Computed values

Mo₅Sb₄ (I4/m), Pb dopant on a Sb site, substitution level 1/12 / HSE (remark: doubtful: it includes the strain energy of another functional's geometry) / substitution energy: 1.04 eV
RbCoNbSe₃ (P2₁/m) / r2SCAN shifted to the HSE06 gap / calculated energy difference ΔE (absorption onset minus band gap): 0.17 eV / direct absorption edge (α = 10 μm⁻¹): 1.51 eV / direct absorption coefficient at 589 nm: 22 per μm / theoretical maximum power conversion efficiency of a 0.5 μm thick solar cell from direct absorption: 26.9 %